Simulation summary

Task: estimate the DFT (r2SCAN) result for Pb3GeO8 (space group P2) (-4.5% biaxial strain in the (001) plane).
Answer: longest O–X distance (X = first-shell neighbor) 2.201 angstrom and lattice strain Δd/d0 of the (001) planes 4.454 %

Task: estimate the hybrid DFT (HSE06) result for InNbO4 (space group P2/c) (at 4 GPa).
Answer: longest O–X distance (X = first-shell neighbor) 2.135 angstrom and (V − V0)/V0 -2.028 %

Task: estimate the HSE06+D3 result for C4H4O2 (space group P-1, #2) (at 4 GPa).
Answer: longest O–X distance (X = first-shell neighbor) 1.238 angstrom and (V − V0)/V0 -18.10 %

Task: estimate the DFT (r2SCAN) result for YSc5WO12 (space group P1, #1).
Answer: longest O–X distance (X = first-shell neighbor) 2.315 angstrom